Simulation summary

barium bismuth gold oxide BaBiAuO₂ [P2₁/m] / r2SCAN+rVV10 / unit cell volume (Z = 2) 220.2 Å³
hafnium selenide HfSe₃ [P2₁/m] / LDA / unit cell volume 174.0 Å³ / number of atoms in the cell 8
ruthenium silicide RuSi [F4̄3m] / LDA / unit cell volume 142.2 Å³ / number of atoms in the cell 8
thortveitite (Sc₂Si₂O₇) / SevenNet-0 (machine-learned potential) / unit cell volume 260.3 Å³ / number of atoms in the cell 22
HgTe [F-43m] / HSE06 / unit cell volume 283.5 Å³ / number of formula units Z 4
ordered AgIn₀.₅Ga₀.₅Se₂ [P3̄m1] / LDA / unit cell volume (8 atoms) 201.0 Å³ / volume per atom 25.12 Å³
calcium magnesium hydride CaMgH₄ [P2₁/m] / LDA (remark: doubtful: it relaxed to a cell whose proportions differ from the given one's by over 8%) / unit cell volume (12 atoms) 118.9 Å³ / volume per atom 9.906 Å³
GaBNSb [P3m1] / PET-OMat-S (machine-learned potential) / unit cell volume 62.23 Å³ / number of formula units Z 1
RbYOTe [Pmm2] / PBEsol / unit cell volume 130.4 Å³ / number of formula units Z 1
6H-SiC / MEAM (force field) / unit cell volume (Z = 6) 124.2 Å³
weberite-type Ho₃TaO₇ / r2SCAN / unit cell volume 575.1 Å³ / number of formula units Z 4
ordered Hf₀.₅Ti₀.₅O₂ [I4₁/a] / r2SCAN / unit cell volume (24 atoms) 254.6 Å³
K3U4O13 [I4mm] / r2SCAN+U / unit cell volume (40 atoms) 608.0 Å³
cesium lanthanum gold chloride Cs₂LaAuCl₆ [Fm3̄m] / r2SCAN+rVV10 / unit cell volume (40 atoms) 1295 Å³ / volume per atom 32.38 Å³
Co-Cu-Al compound CoCu₂Al₃ [Fmm2] / PBE / unit cell volume 335.9 Å³ / number of atoms in the cell 24
Fe2Pt2Cu5Ni [Pm] / PBEsol / unit cell volume (Z = 1) 122.8 Å³
Zr₄N₃O [Cmmm] / MACE-MPA-0 (machine-learned potential) / unit cell volume (Z = 2) 198.7 Å³ / volume per atom 12.42 Å³
Y-Pd-Au compound Y₂PdAu [Fm3̄m] / r2SCAN / unit cell volume 356.0 Å³ / number of atoms in the cell 16 / volume per atom 22.25 Å³
lithium manganese copper arsenide Li₂Mn₃CuAs₃ [Pmmn] / r2SCAN / unit cell volume 312.8 Å³ / number of atoms in the cell 18
magnesium ruthenium oxide MgRu₂O₅ [C2/c] / r2SCAN / unit cell volume 343.0 Å³ / number of atoms in the cell 32
C5H5BrClN [Pca21] / HSE06+D3(BJ) / unit cell volume (Z = 4) 645.6 Å³
calcium bismuth fluoride CaBiF₅ [C2/c] / PET-MAD-S 1.6+D3(BJ) (machine-learned potential) / unit cell volume (Z = 4) 370.1 Å³
In₅AlGa₂P₃Sb₅ [Pm] / SevenNet-l3i5 (machine-learned potential) / unit cell volume 482.0 Å³ / number of formula units Z 1
zirconium gold nitride Zr₃AuN [Pm3̄m] / MS-PBEl / unit cell volume (5 atoms) 87.78 Å³